When Sn2SiS6 [Ibam] is calculated with r²SCAN+rVV10, the volume of the unit cell (36 atoms) is 966.2 Å³.
When S3TeZn4 [#156] is calculated with DFT-PBEsol, the cell volume V is 170.2 Å³, the number of formula units Z is 1 and the volume per atom is 21.28 Å³.